When Na3TiF8 [Cmcm] is calculated with r²SCAN, the volume of the conventional unit cell (Z = 4) is 638.9 Å³.
We ran GGA-PBEsol on YNbS4 [C2/c] and found that its volume of the conventional unit cell (24 atoms) is 499.6 Å³.
We ran r2SCAN+D4 on Ge2SbTe2 [R-3m] and found that its unit cell volume (hexagonal axes, Z = 6) is 808.2 Å³.
When MgHfSn2 [R-3m] is calculated with GGA-PBEsol, the unit cell volume (hexagonal axes, 12 atoms) is 267.0 Å³.
When Eu3Ga2 [C2/c] is calculated with r²SCAN, the unit cell volume is 570.2 Å³ and the number of formula units Z is 4.
When cubic GeTe is calculated with MACE-MPA-0 (machine-learned potential), the cell volume (8 atoms) is 217.0 Å³ and the volume per atom is 27.12 Å³.
We ran PET-MAD-S 1.6 (machine-learned potential) on Si5Ge3 [Cm] and found that its volume of the conventional unit cell is 337.3 Å³ and its number of atoms in the cell is 16.
We ran GGA-PBEsol on WAs2 [P6222] and found that its unit-cell volume is 143.3 Å³ and its number of formula units Z is 3.
When Al3As2Sb [P3m1] is calculated with r2SCAN+rVV10, the cell volume (Z = 1) is 149.0 Å³.
When NbSn2 [P6422] is calculated with PET-MAD-S 1.6 (machine-learned potential), the conventional cell volume (9 atoms) is 185.9 Å³ and the volume per atom is 20.66 Å³.
We ran MS0 on WRu3 [P63/mmc] and found that its unit cell volume (8 atoms) is 111.3 Å³ and its volume per atom is 13.91 Å³.
We ran r2SCAN+rVV10 on C4H20FO4P [I41/a] and found that its cell volume V is 907.2 Å³ and its number of atoms in the cell is 120.
We ran r²SCAN on La2NiAuZn [P21/m] and found that its volume of the unit cell is 229.9 Å³ and its number of atoms in the cell is 10.
We ran WC on BaLa2O2 [I4/mmm] (remark: doubtful: it relaxed to a cell whose proportions differ from the given one's by over 8%) and found that its unit-cell volume (10 atoms) is 310.9 Å³.
When NbMo2AlC2 [P63/mmc] is calculated with GGA-PBEsol, the cell volume V is 149.4 Å³ and the number of formula units Z is 2.
When RbLa9Ir4O24 [I4/m] is calculated with r²SCAN, the cell volume V (Z = 2) is 1073 Å³ and the volume per atom is 14.12 Å³.
When FeVO4 [Cmcm] is calculated with r2SCAN+U+rVV10, the unit cell volume is 282.5 Å³ and the number of atoms in the cell is 24.
We ran r²SCAN on Y16MgRu15O48 [P-1] and found that its unit cell volume (80 atoms) is 914.4 Å³.
We ran GGA-PBEsol on Cd2TeSO8 [P-4m2] and found that its volume of the conventional unit cell (Z = 1) is 326.0 Å³ and its volume per atom is 27.16 Å³.
When NaBi2FeS5 [P2/m] is calculated with r²SCAN, the conventional cell volume is 445.1 Å³, the number of atoms in the cell is 18 and the volume per atom is 24.73 Å³.
We ran GGA-PBE on rock-salt SnTe [Fm-3m] and found that its volume of the conventional unit cell is 263.3 Å³, its number of formula units Z is 4 and its volume per atom is 32.91 Å³.
We ran MACE-MPA-0 (machine-learned potential) on BaPt3 [R-3m] and found that its unit cell volume (hexagonal axes, Z = 3) is 301.8 Å³.
We ran GGA-PBEsol on CaMg2CdTe2Se2 [I4/mmm] and found that its unit-cell volume (Z = 2) is 400.2 Å³.
When YCuS2 [P63/mmc] is calculated with r²SCAN, the conventional cell volume is 203.7 Å³ and the number of formula units Z is 2.
We ran r²SCAN on Cu4Mn5F18 [C2] and found that its unit-cell volume is 656.1 Å³, its number of atoms in the cell is 54 and its volume per atom is 12.15 Å³.
We ran r2SCAN+rVV10 on Be3SiB2 [I-42d] and found that its volume of the unit cell is 205.4 Å³, its number of atoms in the cell is 24 and its volume per atom is 8.560 Å³.
We ran r2SCAN+U on Fr3Ni2Cl7 [Cmmm] and found that its volume of the conventional unit cell is 749.3 Å³ and its number of atoms in the cell is 24.
When C17H16INO2 [P21] is calculated with r2SCAN+rVV10, the cell volume is 764.4 Å³, the number of atoms in the cell is 74 and the volume per atom is 10.33 Å³.
We ran GGA-PBE on Sm3AuO6 [P-1] and found that its unit cell volume (10 atoms) is 148.1 Å³.
We ran r2SCAN+U+rVV10 on TlCuRhCl6 [C2] and found that its volume of the unit cell (Z = 2) is 460.8 Å³.
When RhIn3 [P42/mnm] is calculated with r²SCAN, the unit cell volume (16 atoms) is 355.0 Å³ and the volume per atom is 22.19 Å³.
We ran r²SCAN on Li2PtH6 [Fm-3m] and found that its cell volume V is 300.2 Å³, its number of atoms in the cell is 36 and its volume per atom is 8.340 Å³.